formula & space group & case & theory & result \\
\hline
tetragonal NiSr$_{2}$N$_{2}$ & I4/mmm & temperature: 600 K & DFT (r2SCAN) & frequency below which heat is carried in 100 nm grains (50%) 95 cm-1; frequency below which heat is carried in 100 nm grains (90%) 156 cm-1 \\
C2H5ClN6PbS & P21/c & - & r2SCAN+rVV10 & layer thickness between outermost nuclei 8.33 Å; layer spacing in the crystal 9.08 Å; shortest contact between layers 2.25 Å \\
cubic Pt$_{2}$Pb$_{2}$O$_{7}$ & Fd-3m & - & DFT (r2SCAN) & net magnetic moment 0.06 μB/atom \\
trigonal MnScCsBr$_{6}$ & P312 & - & HSE06+BSE & binding energy of the lowest direct exciton 1.419 eV; energy of the lowest bright exciton 3.018 eV; refractive index at 589 nm with excitons 1.871 \\